crystal	theory	RPA correction to the energy relative to the starting structure [meV/atom]	energy above the starting polymorph (RPA) [meV/atom]
rock-salt BaTe	the RPA on two polymorphs	0.0	0.0